Simulation summary

AgO2Y (P63/mmc, No. 194), at p = 16 GPa | GGA-PBEsol | V/N: 14.4 Å3/atom